DFT results

| Crystal | Symmetry | System | Method | Remark | Result |
|---|---|---|---|---|---|
| SrCr2SnO6 | R3 | - | r²SCAN+U | - | S<sub>vib</sub> at 50 K 8 J/(mol K); S<sub>vib</sub> at 100 K 36 J/(mol K); S<sub>vib</sub> at 200 K 108 J/(mol K); S<sub>vib</sub> at 298 K 176 J/(mol K); S<sub>vib</sub> at 600 K 325 J/(mol K); S<sub>vib</sub> at 1000 K 447 J/(mol K) |
| MgHgSe2 | Cm | - | r²SCAN+rVV10 | - | S<sub>vib</sub> at 50 K 34.8 J/(mol K); S<sub>vib</sub> at 100 K 73.6 J/(mol K); S<sub>vib</sub> at 200 K 129.6 J/(mol K); S<sub>vib</sub> at 298 K 166.8 J/(mol K); S<sub>vib</sub> at 600 K 234.8 J/(mol K); S<sub>vib</sub> at 1000 K 285.2 J/(mol K) |
| NbPRh | Pnma | - | r2SCAN meta-GGA | - | formation energy relative to the convex hull 0.0 meV/atom; cohesive energy of the solid 6.06 eV atom⁻¹; total DOS at the Fermi energy 0.59 per eV per atom; bare electronic specific heat coefficient γ 4.17 mJ/(mol K²); density 8.85 g cm⁻³ |
| a-Ge<sub>44</sub>Sb<sub>14</sub>Se<sub>29</sub>Te<sub>13</sub> | - | - | r²SCAN+rVV10 | a learned potential made the glass | vibrational entropy at room temperature 5.03 k_B per atom; phonon zero-point energy 24.7 meV/atom |
| CdCu<sub>2</sub>GeS<sub>2</sub>Se<sub>2</sub> | C2 | - | r2SCAN meta-GGA | - | S<sub>vib</sub> at 50 K 40.8 J/(mol K); S<sub>vib</sub> at 100 K 107.2 J/(mol K); S<sub>vib</sub> at 200 K 211.2 J/(mol K); S<sub>vib</sub> at 298 K 283.2 J/(mol K); S<sub>vib</sub> at 600 K 417.6 J/(mol K); S<sub>vib</sub> at 1000 K 518.4 J/(mol K) |
| NiAuSn4 | P4/mmm | - | PBEsol+DMFT | - | Sommerfeld parameter γ 6.156 mJ/(mol K²) |
| BiSn | P4/nmm | - | r²SCAN+rVV10 | - | formation energy relative to the convex hull 86 meV/atom; cohesive energy of the solid 2.92 eV atom⁻¹; total DOS at the Fermi energy 0.37 per eV per atom; bare electronic specific heat coefficient γ 1.74 mJ/(mol K²); density 8.77 g cm⁻³; formation energy E<sub>f</sub> calculated with spin–orbit coupling (SOC) 0.111 eV atom⁻¹ |
| YTa2CrC4 | Cmcm | - | r2SCAN meta-GGA | - | formation energy relative to the convex hull 51 meV/atom; cohesive energy of the solid 7.21 eV atom⁻¹; total DOS at the Fermi energy 0.25 per eV per atom; bare electronic specific heat coefficient γ 4.72 mJ/(mol K²); density 9.45 g cm⁻³; formation energy E<sub>f</sub> calculated with spin–orbit coupling (SOC) -0.458 eV atom⁻¹ |
| AuCuSc | I4mm | - | r2SCAN meta-GGA | - | formation energy relative to the convex hull 9 meV/atom; cohesive energy of the solid 4.37 eV atom⁻¹; total DOS at the Fermi energy 0.34 per eV per atom; bare electronic specific heat coefficient γ 2.40 mJ/(mol K²); density 10.16 g cm⁻³; formation energy E<sub>f</sub> calculated with spin–orbit coupling (SOC) -0.604 eV atom⁻¹ |
| Cr4BC | I422 | +1.6% biaxial strain in the (001) plane | PBEsol+DMFT | - | Sommerfeld parameter γ 15.798 mJ/(mol K²) |
| AgCa<sub>4</sub>Pd<sub>3</sub> | P4/mmm | - | r2SCAN meta-GGA | - | formation energy relative to the convex hull 24 meV/atom; cohesive energy of the solid 3.51 eV atom⁻¹; total DOS at the Fermi energy 0.28 per eV per atom; bare electronic specific heat coefficient γ 5.28 mJ/(mol K²); density 5.46 g cm⁻³ |
| Mg<sub>2</sub>O<sub>12</sub>Pd<sub>3</sub>Ti<sub>2</sub> | P-1 | - | r²SCAN+U, quasi-harmonic to first order, at constant pressure, with the electrons' part, if any | - | C<sub>P</sub> (r²SCAN+U, T = 300 K) 346 J/(mol K) |
| CrN<sub>2</sub>Nb<sub>2</sub>Ru | P4mm | (110) face, film thickness 4.3 Å | PBEsol+DMFT | - | Sommerfeld parameter γ 12.594 mJ/(mol K²) |
| B<sub>2</sub>MnTi<sub>2</sub> | P4/mbm | - | r²SCAN, harmonic, at constant volume | - | C<sub>v</sub> (r2SCAN, harmonic, T = 298 K) 90.5 J/(mol K) |
| Ba<sub>2</sub>Mg<sub>3</sub>Si<sub>4</sub> | C2/m | - | r2SCAN meta-GGA | - | formation energy relative to the convex hull 0.0 meV/atom; cohesive energy of the solid 3.51 eV atom⁻¹; total DOS at the Fermi energy 0.17 per eV per atom; bare electronic specific heat coefficient γ 3.69 mJ/(mol K²); density 3.49 g cm⁻³ |
| C4H8Li2O8 | P-1 | - | r²SCAN+rVV10 | - | molar heat capacity at constant volume at 50 K 37 J/(mol K); molar heat capacity at constant volume at 100 K 95 J/(mol K); molar heat capacity at constant volume at 200 K 180 J/(mol K); molar heat capacity at constant volume at 298 K 244 J/(mol K); molar heat capacity at constant volume at 600 K 370 J/(mol K); molar heat capacity at constant volume at 1000 K 444 J/(mol K) |
| N<sub>5</sub>Nb<sub>4</sub> | I4/m | (001) in-plane biaxial strain of -1.6% | PBEsol+DMFT | - | Sommerfeld parameter γ 3.942 mJ/(mol K²) |
| Au<sub>2</sub>Mg<sub>3</sub>P<sub>4</sub>Zn<sub>2</sub> | P-3m1 | - | r2SCAN meta-GGA | - | formation energy relative to the convex hull 151 meV/atom; cohesive energy of the solid 2.96 eV atom⁻¹; total DOS at the Fermi energy 0.11 per eV per atom; bare electronic specific heat coefficient γ 2.8 mJ/(mol K²); density 6.02 g cm⁻³; formation energy E<sub>f</sub> calculated with spin–orbit coupling (SOC) -0.381 eV atom⁻¹ |
| Al<sub>3</sub>CSc<sub>3</sub> | Fd-3m | - | r2SCAN meta-GGA | - | formation energy relative to the convex hull 68 meV/atom; cohesive energy of the solid 4.89 eV atom⁻¹; total DOS at the Fermi energy 0.61 per eV per atom; bare electronic specific heat coefficient γ 10.15 mJ/(mol K²); density 3.21 g cm⁻³ |
| Cu<sub>15</sub>Ni | P-6m2 | - | r2SCAN meta-GGA | - | formation energy relative to the convex hull 16 meV/atom; cohesive energy of the solid 3.93 eV atom⁻¹; total DOS at the Fermi energy 0.37 per eV per atom; bare electronic specific heat coefficient γ 14.1 mJ/(mol K²); density 9.23 g cm⁻³ |
| MoSn2 | I4/mcm | - | PBEsol+DMFT | - | Sommerfeld parameter γ 4.371 mJ/(mol K²) |
| As<sub>2</sub>Rh<sub>3</sub>Sr | C2/m | - | r2SCAN meta-GGA | - | formation energy relative to the convex hull 3 meV/atom; cohesive energy of the solid 4.75 eV atom⁻¹; total DOS at the Fermi energy 0.43 per eV per atom; bare electronic specific heat coefficient γ 6.00 mJ/(mol K²); density 8.62 g cm⁻³ |
| In2GaF6 | C2/m | - | r2SCAN meta-GGA | - | formation energy relative to the convex hull 16 meV/atom; cohesive energy of the solid 3.96 eV atom⁻¹; total DOS at the Fermi energy 0.05 per eV per atom; bare electronic specific heat coefficient γ 1.17 mJ/(mol K²); density 5.30 g cm⁻³ |
| CsCl-type AlIr | - | - | PET-OMAD-S (machine-learned potential) | - | average linear CTE at room temperature 8.411 ppm/K; Grüneisen parameter at room temperature 2.066; isobaric heat capacity at room temperature 45.30 J/(mol K); S at 298.15 K 54.52 J/(mol K) |